Calculated properties

Crystal	Symmetry	Method	Result
K2CdZnP2	P-6m2, No. 187	r2SCAN	magnetic moment 0.00 μB per formula unit
1T-VSe2	-	BEEF-vdW	magnetic moment per formula unit 0.86 μB